Computed values

At the r²SCAN level, SrPdGe3 [I4mm] shows an ω_p (E ∥ a) of 5.7 eV and a Drude plasma energy ħω_p in the c direction of 4.1 eV.
According to PET-OMAD-S (machine-learned potential), a neutral Cd_{Pb} center (site 3 of 3) in Pb3CdSn2Se6 [P1] (24-atom supercell, referenced to the pure elements) has a defect formation energy of 0.25 eV.